First-principles data

Crystal	Symmetry	Case	Theory	Result
lithium lanthanum arsenide Li3LaAs2	P-3m1	-	r²SCAN	strongest infrared line wavenumber 197 cm-1; integrated intensity of the strongest infrared absorption band 1189 km/mol; total IR intensity 2779 km/mol; max. polar LO freq. 412 cm-1
K2YIO6	Fm-3m	-	r²SCAN	highest ν_NQR(O) 2.69 MHz
K2SnCl4F2	C2/m	-	r2SCAN+rVV10	mean K Bader volume 20.6 Å3; mean Sn Bader volume 11.1 Å3; mean Cl Bader volume 31.5 Å3; mean F Bader volume 17.2 Å3
titanium chromium antimonide Ti6CrSb2	Amm2	+2% strain along the [001] axis, no transverse cell relaxation	WC	electronic DOS in a window of about ±0.2 eV centered on the Fermi energy 1.107 states/eV per atom